Simulation summary

Within r2SCAN+rVV10, the (201) face of Gd₂Os (space group Pnma) is found to have a surface formation energy of 1.2 J/m^2.
The (101) surface of Ga2TeSe2 (space group I41md) was studied in r2SCAN+rVV10 (remark: may be polar), where its surface formation energy equals 0.6 J/m^2.
Within r2SCAN+rVV10, the (001) surface of Lu3Ru2In (space group Cmcm) is found to have a surface formation energy of 1.7 J/m^2.
The (101) face of LiAu₂Cd (space group I4̄m2) was studied in r2SCAN meta-GGA, where its surface formation energy equals 0.8 J/m^2.
Within r2SCAN+rVV10, the (313̄) face of Ga₃BN₄ (space group Cm) is found to have a surface formation energy of 1.6 J/m^2.
The (11-21) surface of RuB (space group P-6m2) was studied in r2SCAN+rVV10, where its surface formation energy equals 3.2 J/m^2.
The (311) face of BiMg₂O₄ (space group Fd3̄m) was studied in r2SCAN meta-GGA, where its surface formation energy equals 0.9 J/m^2.
Within r2SCAN meta-GGA, the (101) face of SnClF₃ (space group I4₁/a) is found to have a surface formation energy of 0.1 J/m^2.
The (100) face of ordered Hg₀.₅Cd₀.₅Te₀.₇₅Se₀.₂₅ (space group Pmm2) was studied in r2SCAN+rVV10, where its surface formation energy equals 0.3 J/m^2.
Within r2SCAN meta-GGA, the (01-12) surface of ScIn(BO3)2 (space group R-3) (ending in half a plane of B2O2 over 2 O) is found to have a surface formation energy of 1.1 J/m^2.
Within HSE06 hybrid DFT, the (100) face of MgZn₂S₂Se (space group Imm2) (d_slab = 9.7 Å) is found to have a surface formation energy of 0.4 J/m^2.
Within r2SCAN+rVV10, the (101̄7) face of Mg₃WO₆ (space group R3) is found to have a surface formation energy of 1.4 J/m^2.
The (103) face of LaIr₂Ge₂ (space group P4/nmm) was studied in r2SCAN meta-GGA, where its surface formation energy equals 1.4 J/m^2.
The (100) face of ε-Au₃In was studied in DFT (PBEsol), where its surface formation energy equals 0.9 J/m^2.
Within HISS, the (100) face of Zn₂GaNO₂ (space group Cmc2₁) (d_slab = 9.6 Å) (remark: doubtful: it includes the strain energy of another functional's geometry) is found to have a surface formation energy of 0.9 J/m^2.
Within r2SCAN+rVV10, the (112̄) face of TlHP₂O₇ (space group P2₁/c) (remark: perhaps lowered by a distortion) is found to have a surface formation energy of 0.6 J/m^2.
Within r2SCAN+rVV10, the (001) face of CuC₂S₂O₆F₆ (space group P1̄) (terminated by 2 F, with F beneath) is found to have a surface formation energy of 0.1 J/m^2.
The (010) face of Ca₃YAlTi₃O₁₂ (space group P1) was studied in r2SCAN meta-GGA, where its surface formation energy equals 1.4 J/m^2.
Within PET-OMat-S (machine-learned potential), the (100) face of TaZn₈ (space group I4/mmm) (d_slab = 12.3 Å) is found to have a surface formation energy of 0.8 J/m^2.
The (101) surface of Hg2CdF6 (space group Cmce) was studied in r2SCAN meta-GGA, where its surface formation energy equals 0.5 J/m^2.
Within r2SCAN+rVV10, the (102) surface of Zn2NI (space group Pbca) is found to have a surface formation energy of 0.6 J/m^2.
Within r2SCAN+rVV10, the (021) face of NaTlGa₂Te₃ (space group C2/m) (remark: perhaps lowered by a distortion) is found to have a surface formation energy of 0.4 J/m^2.
The (100) surface of Ca3Zr2O7 (space group Cmcm) was studied in r2SCAN meta-GGA (remark: perhaps lowered by a distortion), where its surface formation energy equals 1.2 J/m^2.
Within r2SCAN meta-GGA, the (331) face of C15 ZrW₂ is found to have a surface formation energy of 3.3 J/m^2.
The (010) face of Y₃Sc₂InN₆ (space group Cmmm) (d_slab = 21.3 Å) was studied in r2SCAN meta-GGA, where its surface formation energy equals 1.1 J/m^2.
Within EAM (force field), the (112̄0) face of Ni₂CuAl₅ (space group R3m) (d_slab = 5.6 Å) is found to have a surface formation energy of 1.3 J/m^2.
Within r2SCAN+D4, the (100) surface of GeSe (space group Pca21) is found to have a surface formation energy of 0.2 J/m^2.
Within r2SCAN+rVV10, the (10-12) surface of Rb2Na2Sn2Sb2BrCl (space group P-3m1) is found to have a surface formation energy of 0.4 J/m^2.
The (101̄2) face of Sc₃As₂S (space group P3̄m1) (Sc₃As₂S-terminated, with Sc₃As₂S beneath) was studied in r2SCAN meta-GGA, where its surface formation energy equals 0.7 J/m^2.
The (10-1) surface of CaLa2TiO6 (space group P21/c) was studied in r2SCAN meta-GGA, where its surface formation energy equals 1.1 J/m^2.
Within r2SCAN meta-GGA, the (100) surface of HfTiN (space group Cmmm) is found to have a surface formation energy of 2.2 J/m^2.
Within r2SCAN+rVV10, the (212̄) face of AsS₂ (space group P2₁) is found to have a surface formation energy of 0.2 J/m^2.